We ran r²SCAN+SOC on Sr2CaZn9 (100) [No. 12] (slab thickness = 13.5 Å) and found that its near-Fermi-level density of states (DOS, window half-width ≈ 0.2 eV) is 0.475 states/eV per atom. When Ir2Ni [No. 164] (uniaxial [11-20] strain of +2%) is calculated with rMS-RPBEl, the near-Fermi-level density of states (DOS, window half-width ≈ 0.2 eV) is 1.095 states/eV per atom, the average electron speed at the Fermi level is 4.389 10⁵ m/s, the spin polarization near the Fermi level is -12.34 % and the maximum spin magnetic moment on a single atom is 0.370 μ_B. We ran r²SCAN on AlRuAs [P4/nmm] and found that its near-Fermi-level density of states (DOS, window half-width ≈ 0.2 eV) is 0.279 states/eV per atom, its intraband plasma frequency ωp (isotropic average) is 3.006 eV, its in-plane Drude plasma frequency is 2.484 eV, its ωp ∥ c is 3.843 eV, its product of resistivity and electron mean free path, averaged over directions is 32.72 10⁻¹⁶ Ω m² and its (ρλ)_ab is 38.96 10⁻¹⁶ Ω m². We ran GGA-PBEsol on CrFePt6 [No. 123] ((110) in-plane biaxial strain of +1.6%, no out-of-plane cell relaxation) and found that its near-Fermi-level density of states (DOS, window half-width ≈ 0.2 eV) is 1.267 states/eV per atom, its spin polarization near the Fermi level is 30.04 %, its maximum spin magnetic moment on a single atom is 3.287 μ_B, its strain energy per atom is 12.16 meV per atom and its mean in-plane stress (negative in compression) is 8.254 GPa.